| crystal | symmetry | case | theory | remark | result |
|---|---|---|---|---|---|
| Mg₃O₄Zn | Pmmm | (102) slab, Mg3O4Zn termination above Mg3O4Zn, from the bulk band edges | HSE06 | - | surface ionization potential (IP) 5.72 eV |
| ScBr3 | - | sheet | r2SCAN+D3(BJ)-ATM | - | ionization potential (IP) 7.61 eV |
| rubidium hexafluorobismuthate (RbBiF₆) | R-3 | (11-20) slab, 15.7 Å thick film | r2SCAN | - | surface ionization potential (IP) 10.21 eV |
| FeGe₂La₆S₁₄ | P3 | (10-10) slab, S termination above S, La, GeS, LaS, S, La, S, S and Fe, from the bulk band edges | HSE06 | - | surface ionization potential (IP) 6.05 eV |
| Mn3ReO6 | P21/c | (010) surface, 5.2 Å film | HSE06 | not the ground state | surface ionization potential (IP) 5.53 eV |
| MnMoO₆Te | - | N at the O position (NO) (3-fold site) in a sheet, 1 in every 24 substituted | HSE06 | not the ground state; doubtful | ionization potential (IP) 6.78 eV |
| AsSbTe₃ | C2/m | (001) slab, As termination above Te, from the bulk band edges | r2SCAN+rVV10 | - | surface ionization potential (IP) 4.69 eV |
| Ba₃N₂O₁₂Si₆ | R-3 | (2-1-13) slab | r2SCAN | - | surface ionization potential (IP) 6.35 eV |